Simulation summary

Formula	Space group	Functional	Remark	Seebeck coefficient at zero doping and 600 K with 1/τ(E) ∝ DOS(E) [μV K⁻¹]	Seebeck coefficient at zero doping and 900 K with 1/τ(E) ∝ DOS(E) [μV K⁻¹]
CuGeON	Pmc21	r2SCAN + SOC	The undoped crystal's own electrons and holes change the coefficient by 10 μV/K or more up to 10¹⁸ per cm³ at 900 K, and the second set's often at heavier doping and lower temperature too. Those values hang on the gap, and on giving electrons and holes the same relaxation time. r2SCAN usually makes a gap too narrow. HSE06 gives these bands a gap of 2.30 eV	-912	-620